Computed values

| compound | space group | case | theory | remark | result |
|---|---|---|---|---|---|
| hexagonal La2O3 | #164 | Pd-on-La substitution (Pd_La), under the most favorable growth conditions for the defect | r²SCAN with HSE06 band edges | further charges may be stable | formation energy with Fermi level at valence band top (charge -3) 10.16 eV |
| rhombohedral KNbO3 | R3m | +1% biaxial strain in the (0001) plane | LAK | - | calculated smallest direct gap 3.766 eV |